{"formula": "PbGa2PaBr8", "sg": "P2/m", "xc": "r2SCAN+rVV10 shifted to the HSE06 gap", "static index of refraction (electronic only)": 1.97, "high-frequency dielectric constant": 3.89, "refractive index at 589 nm": 2.03, "Δn (long-wavelength limit)": 0.116, "birefringence Δn at 589 nm": 0.132, "Abbe's number": 22}